DFT results

tetragonal SnPb4Cu2Ni4Zr4Mg (space group I-4) by r2SCAN+rVV10 → magnetic moment per formula unit 0.00 μB
elpasolite YNaK2F6 by r2SCAN → magnetic moment per formula unit 0.00 μB
hexagonal VBiS4 (space group P-6m2) by PBE+D3(BJ) (remark: another spin order may be lower) → magnetic moment per formula unit 0.83 μB
monoclinic AlMn2Sb (space group P21) by r2SCAN (remark: another spin order may be lower) → magnetic moment per formula unit 5.31 μB